HSEsol gives Zn3STe2 in No. 156 (+1% uniaxial strain along [1-100]) a theoretical direct gap Eg,dir of 1.062 eV.

r2SCAN predicts that CuO in No. 131 has a mean Cu Bader volume of 10.6 Å3 and a mean O Bader volume of 11.0 Å3.

HSE06 predicts that Tm10S19 in No. 86 (remark: 4f levels left out) has a theoretical band gap of 1.23 eV.

r²SCAN+rVV10 predicts that ScCl3 in No. 148 (no spin) has a theoretical band gap of 4.09 eV.

a dielectric-dependent hybrid+SOC predicts that the BaTiO3–K0.5Ag0.5TaO3 heterointerface grown on BaTiO3(001) (remark: this method failed a lab check: barrier for electrons) has a conduction-band edge of the second layer above that of the first layer of 0.319 eV.

r2SCAN predicts that Zr on 4H-SiC(0001) has an interface energy per unit area of -0.12 J m-2.

r²SCAN+rVV10 gives Rb4Np3PuS8 in No. 166 an E_hull of 0.0 meV per atom, a cohesive energy Ec of 4.84 eV per atom, a density ρ of 5.64 g/cm³ and a SOC-corrected formation energy of -1.894 eV per atom.

r2SCAN predicts that Li2NbO3 in No. 71 has a bulk modulus B of 149 GPa.

r²SCAN+U gives MgCoSiO4 in Pnma (at 600 K) a median MFP of heat-carrying phonons of 13 nm, a median vg (heat carriers) of 3.9 km/s and a median phonon lifetime (heat-carrying modes) of 3.2 ps.

r²SCAN+rVV10 predicts that La6Ge2BiSe3 in No. 12 has a maximum ρλ over the transport axes of 47.8 ×10⁻¹⁶ Ω m².

r²SCAN+rVV10 gives AuSbSe in Pc an exfoliation energy per unit area of 26.2 meV Å⁻², an exfoliation energy per atom of 163 meV per atom and an electrostatic potential step across the monolayer of 0.48 eV.

r2SCAN gives LiO2 in No. 71 a width of the hyperbolic frequency range of 3.56 eV and a mean ε2 over 800–2500 nm (interband only, no Drude term) of 5.2.

r²SCAN+U gives Eu2VMoO6 in P-1 a 5d orbital population per Eu atom (occupied states) of 1.0, a barycentre of the filled part of the Eu 5d band referenced to the Fermi energy of -4.88 eV, a 4f orbital population per Eu atom (occupied states) of 6.6, a barycentre of the filled part of the Eu 4f band referenced to the Fermi energy of -0.62 eV, a 3d orbital population per V atom (occupied states) of 3.1 and a barycentre of the filled part of the V 3d band referenced to the Fermi energy of -3.00 eV.

PET-OMAD-S (machine-learned potential) gives α-GaN (+3% shear strain between [0001] and [1-100]) a mean κ_lat (T = 300 K) of 202.8 W/m·K, a κL perpendicular to c at 300 K of 203.7 W/m·K, a c-axis phonon thermal conductivity κph at T = 300 K of 201.1 W/m·K and a κl,avg (300 K, no isotope scattering) of 266.4 W/m·K. When GaN (P63mc) is measured, the thermal conductivity is 2 W/(cm K), or 200 W/(m K) (single crystal, 1e+18 carriers per cm³, in the basal plane, 298 K, n-type, laser flash). When unstrained GaN (P63mc) is measured, the thermal conductivity is 2 W/(cm K) (approximate) and the thermal conductivity is 200 W/(m K) (along c).

r2SCAN predicts that Y3AgAu2Zn2In in Amm2 has a real part of the dielectric function at 633 nm of -5.0 and an imaginary part of the dielectric function at 633 nm of 21.

PBEsol predicts that a neutral Bi interstitial (Bi_i) in ZrBi in No. 129 (32-atom cell, Zr-rich) has a formation enthalpy of 5.86 eV.

r²SCAN+rVV10 gives monolayer Mo0.25W0.75S2 stacked on monolayer HfSSe an adhesion energy of 15.92 meV Å⁻², an interfacial distance of 3.399 Å and a potential step due to the interface dipole of -0.028 eV.

r²SCAN+rVV10 gives Sn3TeSe6 in No. 11 an EFG Vzz (Te) of -22.1 ×10²¹ V/m² and a quadrupole asymmetry parameter for tellurium of 0.03.

r2SCAN predicts that a (010)-oriented surface of ZrTi2N in No. 65 (Ti termination above ZrN) has a mean tensile surface stress (τ11 + τ22)/2 of 0.6 N/m.

r²SCAN+U gives BiMn3(BO3)4 in No. 5 an electron effective mass me* along the a direction of 1.9 m_e and a me*[010] of 2.2 m_e.

r²SCAN+U gives Co2V3W(PO4)6 in No. 1 a 3p orbital population per P atom (occupied states) of 1.0, a P 3p-band center vs. VBM (occupied states) of -7.02 eV, a 2p orbital population per O atom (occupied states) of 5.0 and an O 2p-band center vs. VBM (occupied states) of -4.87 eV.

r2SCAN predicts that Ba2LaPd9 in No. 166 has a 5p orbital population per Ba atom (occupied states) of 5.9, a barycentre of the filled part of the Ba 5p band referenced to the Fermi energy of -13.32 eV, a 5d orbital population per La atom (occupied states) of 1.8, a barycentre of the filled part of the La 5d band referenced to the Fermi energy of -2.61 eV, a 4f orbital population per La atom (occupied states) of 0.2 and a barycentre of the filled part of the La 4f band referenced to the Fermi energy of -1.91 eV.

r2SCAN gives BaTiGe2O7 in C2 (at 300 K) a κL,a of 3.3 W/m·K, a κL,b of 2.2 W/m·K and a lattice thermal conductivity along the c axis of 3.9 W/m·K.

HSE06 predicts that Lu2CrO6 in No. 121 has a lowest optical phonon frequency at Γ (imaginary shown as negative) of 76.58 cm-1.